Simulation summary

| compound | space group | system | theory | result |
|---|---|---|---|---|
| Ga5 Ti6 W1 | C2/m | - | DFT-r2SCAN | energy above the convex hull 42 meV atom⁻¹; cohesion energy 4.63 eV per atom; N(EF) 0.74 per eV per atom; unrenormalized Sommerfeld coefficient γ0 20.8 mJ/(mol K²); theoretical density 7.29 g/cc; DFT+SOC formation energy -0.433 eV per atom |
| Ag2FeSiS4 | Pc | - | DFT-r2SCAN | phonon entropy at 50 K 45.6 J/(mol K); phonon entropy at 100 K 102.4 J/(mol K); phonon entropy at 200 K 195.2 J/(mol K); phonon entropy at 298 K 262.4 J/(mol K); phonon entropy at 600 K 392.8 J/(mol K); phonon entropy at 1000 K 492.8 J/(mol K) |
| Au7 Ca1 Pd5 | Imm2 | - | DFT-r2SCAN | energy above the convex hull 44 meV atom⁻¹; cohesion energy 3.83 eV per atom; N(EF) 0.42 per eV per atom; unrenormalized Sommerfeld coefficient γ0 12.7 mJ/(mol K²); theoretical density 13.94 g/cc; DFT+SOC formation energy -0.251 eV per atom |
| Al8 Mo2 W1 | C2/m | (100) face, 9.0 Å film | PBEsol+DMFT | γel 16.69 mJ/(mol K²) |
| O4 V1 Y1 | I4_1/amd | - | r2SCAN+rVV10, harmonic | ratio of upper to lower edge energy of the lowest-energy phonon gap with the r2SCAN meta-GGA (taken as 1 if gapless) 1.52; zero-point energy (ZPE) calculated with r2SCAN 73.1 meV atom⁻¹; harmonic vibrational entropy at 298 K from r2SCAN 114.6 J/(mol K) |
| Al1 Mn1 Ru1 W1 | F-43m | - | DFT-r2SCAN | energy above the convex hull 134 meV atom⁻¹; cohesion energy 5.54 eV per atom; N(EF) 0.14 per eV per atom; unrenormalized Sommerfeld coefficient γ0 1.32 mJ/(mol K²); theoretical density 11.41 g/cc; DFT+SOC formation energy -0.262 eV per atom |
| Al12 Ba7 K1 Na1 O24 Te1 | R3m | - | r2SCAN, harmonic, at constant volume | CV(298 K) from r2SCAN harmonic phonons 842 J/(mol K) |
| perovskite HoScO3 | - | - | DFT-r2SCAN | phonon entropy at 50 K 8.0 J/(mol K); phonon entropy at 100 K 26.0 J/(mol K); phonon entropy at 200 K 66.5 J/(mol K); phonon entropy at 298 K 102.0 J/(mol K); phonon entropy at 600 K 178.0 J/(mol K); phonon entropy at 1000 K 239.0 J/(mol K) |